[HSE] SbTaO4 (Pnna), W at the Ta position, 1/8 substitution (remark: doubtful: it includes the strain energy of another functional's geometry): substitution energy = 3.70 eV